Computed values

- CoMn3(PO4)4 (Pm): r2SCAN+U N$_v$ at 300 K 5.3e+19 cm⁻³, splitting between the top valence band and the next same-spin band 0.09 eV, absolute VBM↑–VBM↓ separation 0.17 eV
- WMoTeSe3 (P-6m2): r2SCAN+rVV10 gravimetric heat capacity at constant volume (298 K) 0.216 J/(g K)
- Cd$_4$SeS$_3$ (Pmn2$_1$): r2SCAN+rVV10 selenium electric field gradient (V$_{zz}$) 0.49 ×10²¹ V/m², EFG asymmetry parameter η at the Se site 0.76
- ZrWB$_2$ (Amm2): DFT (r2SCAN) absorptive part of the interband relative permittivity at 3 eV 14, absorptive part of the interband relative permittivity at 5 eV 17
- BiSb$_2$ (Cm): r2SCAN+rVV10 K$_0$ 38 GPa
- Cu2AsS4 (I-42m): DFT (r2SCAN) copper electric field gradient (V$_{zz}$) -0.26 ×10²¹ V/m², EFG asymmetry parameter η at the Cu site 0.00, Cu quadrupolar coupling constant C$_Q$ (absolute value) 1.36 MHz, Cu NQR frequency ν$_{NQR}$ (highest line) 0.680 MHz, arsenic electric field gradient (V$_{zz}$) -0.75 ×10²¹ V/m², EFG asymmetry parameter η at the As site 0.00
- CsLaZn$_2$Br$_8$ (R$\bar{3}$): r2SCAN+rVV10 cesium electric field gradient (V$_{zz}$) 2.42 ×10²¹ V/m², EFG asymmetry parameter η at the Cs site 0.00, Cs quadrupolar coupling constant C$_Q$ (absolute value) 0.201 MHz, Cs NQR frequency ν$_{NQR}$ (highest line) 0.043 MHz, lanthanum electric field gradient (V$_{zz}$) -1.46 ×10²¹ V/m², EFG asymmetry parameter η at the La site 0.00
- Cu3PSe2S2 (Pmn21), Er atom occupying a Cu lattice site, 2a position with (x, y, z) = (0, 0.17, 0): r2SCAN with HSE06 band edges (remark: further charges may be stable; 4f levels left out) (2+/+) defect level above the top of the valence band 0.64 eV, (2+/+) defect level below the bottom of the conduction band 0.93 eV, (+/0) defect level above the top of the valence band 0.79 eV, (+/0) defect level below the bottom of the conduction band 0.79 eV
- BaS3 (Aea2), -2.4% uniaxial strain along [010]: DFT (r2SCAN) (remark: without LO-TO splitting) highest optical phonon frequency at Γ 476 cm⁻¹
- ZrNiIn (P$\bar{6}$2m): DFT (r2SCAN) real relative permittivity (n² − k²) at 633 nm 4.0, ε$_2$ at 633 nm 30
- orthorhombic Ru$_2$Si$_3$: hybrid DFT (HSE06) computed E$_g$^dir 1.09 eV, computed energy gap including spin-orbit interaction 1.08 eV; vs measured: band gap 0.7 eV (orthorhombic, bulk sample, from intrinsic conduction, high-temperature resistivity), band gap 0.7 eV (low-temperature, thermal gap, approximate)
- NaICl (P1): hybrid DFT (HSE06) computed band-gap energy 3.2 eV
- Li$_3$MnAl$_3$O$_7$ (R$\bar{3}$m): r2SCAN+U shear elastic modulus 94 GPa, modulus of elasticity 233 GPa
- TlSe-type KInS$_2$(100), film 15.4 angstroms in thickness: MGGAC E$_{vac}$ − E$_{CBM}$ 3.2 eV
- Th$_3$IrO$_4$H$_4$(101) (P4/mmm): r2SCAN+rVV10 surface formation energy 1.2 J m-2
- Co$_2$Pt$_2$Ni$_3$(11$\bar{2}$0) (R$\bar{3}$m), film 5.2 angstroms in thickness: r2SCAN+rVV10 computed band-gap energy 0.0 eV
- InCr$_5$Se$_8$ (C2/m): DFT (r2SCAN) electron effective mass m$_e$* along the b direction 0.83 m0, electron mass 8° off the [101] direction 0.94 m0, m$_e$* at 20° from c 3.5 m0
- Ba$_5$Ga$_2$Al$_3$Sn (P$\bar{6}$m2), Cd dopant on a Ga site (Cd$_\text{Ga}$), 12.5% Cd doping: DFT (r2SCAN) (remark: doubtful) electronic density of states near the Fermi level (within about 0.4 eV) 0.335 states/eV per atom
- CoFe$_3$(PO$_4$)$_4$ (Pm): r2SCAN+U NN P–O separation 1.51 Å, NN Co–O separation 1.86 Å, NN Fe–O separation 1.91 Å
- Nb$_2$Mo$_3$S$_7$Se$_3$ (Cm), sheet, 1-layer-thick film: r2SCAN+D3(BJ) ⟨d$_{NN}$⟩ 2.444 Å, height difference Δz between the highest and lowest atoms 3.327 Å, length of lattice vector a 3.279 Å, cell parameter along the b axis 28.42 Å
- Ba$_2$PtZn$_3$(010) (Fmmm), outermost layer BaZn$_2$, subsurface BaPtZn: DFT (r2SCAN) WF 2.9 eV
- defect chalcopyrite ZnIn$_2$Te$_4$: optB88-vdW ΔH$_f$ -0.4 eV atom⁻¹
- K2PtC2 (P-3m1): DFT (r2SCAN) potassium electric field gradient (V$_{zz}$) 2.69 ×10²¹ V/m², EFG asymmetry parameter η at the K site 0.00, K quadrupolar coupling constant C$_Q$ (absolute value) 3.93 MHz, K NQR frequency ν$_{NQR}$ (highest line) 1.96 MHz, carbon electric field gradient (V$_{zz}$) -4.61 ×10²¹ V/m², EFG asymmetry parameter η at the C site 0.00
- SrCa$_2$YRh (P4/mmm): DFT (r2SCAN) stiffness coefficient c$_{11}$ 56.6 GPa, stiffness coefficient c$_{12}$ 16.1 GPa, stiffness coefficient c$_{13}$ 21.2 GPa, stiffness coefficient c$_{33}$ 84.1 GPa, stiffness coefficient c$_{44}$ 17.6 GPa, stiffness coefficient c$_{66}$ 11.6 GPa
- VMo5Ge2 (P-4m2): DFT (r2SCAN) mean atomic volume 15 Å³/atom
- film of Ta$_3$Au on Si(001): DFT (r2SCAN) interface energy 0.51 J m-2
- Fe$_4$O(PO$_4$)$_2$ (P2$_1$/c): r2SCAN+U and HSE06 ε(0) 9
- Ag3AsO4 (P-43n), +3% biaxial strain in the (001) plane: DFT (PBEsol) softest optical mode frequency at q = 0 (negative if unstable) -41.11 cm⁻¹
- Sn$_2$O$_3$ (P2$_1$/c): DFT (r2SCAN) average bond length from Sn to its 6 closest atoms 2.362 Å
- PdPt$_3$Zn$_4$ (P4/mmm): HISS mean atomic volume 14 Å³/atom
- Y$_5$GeTe$_4$ (I4/m): r2SCAN+rVV10 (remark: metallic, and in good metals electrons carry most of the heat) K/μ 1.81, longitudinal sound velocity 4.38 km s⁻¹, shear wave velocity 2.47 km s⁻¹, mean sound velocity v$_m$ 2.74 km s⁻¹, θ$_{Debye}$ 268 K, κ$_{ph}$,min 0.56 W/mK
- Ba$_2$Cu$_2$PtO$_6$ (Cm): r2SCAN+U NN Cu–O separation 1.83 Å, NN Pt–O separation 2.00 Å, NN Ba–O separation 2.68 Å